DFT results

[DFT-HSE06] monoclinic AgTaO3 (space group C2/c): unit cell volume (80 atoms) = 1181 Å³
[DFT-r2SCAN] trigonal KAlMo2O8 (space group P-3m1): unit cell volume = 187.7 Å³, number of formula units Z = 1, volume per atom = 15.64 Å³
[r2SCAN+D3(BJ)] LaYAsSb (space group R3m): unit cell volume (hexagonal axes) = 351.4 Å³, number of formula units Z = 3
[MACE-MPA-0 (machine-learned potential)] rhombohedral LaFeO3 (space group R-3c): unit cell volume (hexagonal axes) = 376.5 Å³, number of formula units Z = 6, volume per atom = 12.55 Å³
[DFT-r2SCAN] rhombohedral Cu2Mn3TiS8 (space group R-3m): unit cell volume (hexagonal axes) = 736.7 Å³, number of atoms in the cell = 42
[DFT-r2SCAN] monoclinic Fe7RhH (space group Cm): unit cell volume = 199.3 Å³, number of atoms in the cell = 18
[PET-OMAD-S (machine-learned potential)] tetragonal In2AlSb3 (space group I-4m2): unit cell volume = 391.5 Å³, number of atoms in the cell = 12, volume per atom = 32.62 Å³
[DFT-r2SCAN] tetragonal Zn3In2N4 (space group I4/mmm): unit cell volume = 257.4 Å³, number of formula units Z = 2
[PET-OMAD-S (machine-learned potential)] orthorhombic CsCuBr3 (space group C2221): unit cell volume (Z = 8) = 1175 Å³
[WC] rhombohedral NaLi2CrF6 (space group R-3): unit cell volume (hexagonal axes) = 335.5 Å³, number of atoms in the cell = 30
[DFT-r2SCAN] cubic Ra2YMoO6 (space group Fm-3m): unit cell volume = 608.6 Å³, number of formula units Z = 4
[r2SCAN+U] LuWO4 (space group P2/c): unit cell volume = 141.4 Å³, number of atoms in the cell = 12
[r2SCAN+rVV10] α-P4S3 (space group Pnma): unit cell volume (56 atoms) = 1371 Å³, volume per atom = 24.49 Å³
[vdW-DF-cx] rhombohedral Na3MnH6 (space group R-3): unit cell volume (hexagonal axes) = 327.1 Å³, number of atoms in the cell = 30, volume per atom = 10.90 Å³
[DFT-HSE06] orthorhombic InGaAs2 (space group Cmmm): unit cell volume = 1295 Å³, number of formula units Z = 12
[DFT-PBE] rhombohedral CaHfNP (space group R3m): unit cell volume (hexagonal axes) = 200.8 Å³, number of atoms in the cell = 12, volume per atom = 16.73 Å³
[PBE+U] orthorhombic CsVO2 (space group Cmce): unit cell volume = 690.2 Å³, number of formula units Z = 8
[rev-vdW-DF2] tetragonal SnZnO2 (space group P4/nmm): unit cell volume = 136.7 Å³, number of atoms in the cell = 8
[PET-OMAD-S (machine-learned potential)] SrZn4S5 (space group R-3m): unit cell volume (hexagonal axes, Z = 3) = 529.7 Å³
[r2SCAN+rVV10] CoGaSe3 (space group R-3m): unit cell volume (hexagonal axes) = 575.7 Å³, number of atoms in the cell = 30
[PBEsol+D3] RbO (space group P-62m): unit cell volume = 241.3 Å³, number of atoms in the cell = 12
[PET-MAD-S 1.6 (machine-learned potential)] CoNiCuAl3 (space group Amm2): unit cell volume = 143.5 Å³, number of atoms in the cell = 12, volume per atom = 11.96 Å³
[MACE-MPA-0+D3(BJ) (machine-learned potential)] Kr (space group P63/mmc): unit cell volume = 100.7 Å³, number of atoms in the cell = 2, volume per atom = 50.34 Å³
[DFT-r2SCAN] tetragonal CeMnGe (space group P4/nmm): unit cell volume (Z = 2) = 131.4 Å³, volume per atom = 21.90 Å³
[DFT-r2SCAN] Ta2Ni3Ge (space group P63/mmc): unit cell volume = 158.4 Å³, number of formula units Z = 2
[PET-OMAD-S (machine-learned potential)] tetragonal CdSiN2 (space group I-42d): unit cell volume = 188.1 Å³, number of formula units Z = 4, volume per atom = 11.76 Å³
[DFT-PBE] trigonal Ga5AlN6 (space group P3m1): unit cell volume (12 atoms) = 139.0 Å³
[r2SCAN+U] tetragonal FeCrWO6 (space group P42nm): unit cell volume = 190.1 Å³, number of formula units Z = 2, volume per atom = 10.56 Å³
[DFT-r2SCAN] tetragonal YPdAl5 (space group P4/mmm): unit cell volume = 127.5 Å³, number of atoms in the cell = 7, volume per atom = 18.21 Å³
[DFT-r2SCAN] rhombohedral Cs6VF12 (space group R-3): unit cell volume (hexagonal axes) = 1612 Å³, number of atoms in the cell = 57
[DFT-HSE06] monoclinic Co2NiPtB4 (space group Cm): unit cell volume = 134.4 Å³, number of formula units Z = 2, volume per atom = 8.402 Å³
[vdW-DF-cx] cubic KCaF3: unit cell volume = 87.20 Å³, number of atoms in the cell = 5, volume per atom = 17.44 Å³